rhombohedral MoB2 / DFT-r2SCAN / density: 7.14 g/cm³ / energy above competing phases: -51 meV/atom / cohesive energy: 6.45 eV/atom / states at Fermi level: 0.30 per eV per atom [observed: density = 7.12 g/cm³ (rhomb); MoB2 (hexagonal, P6/mmm): cohesive energy = 6.55 eV per atom (atomization energy from thermochemical data at 298 K)]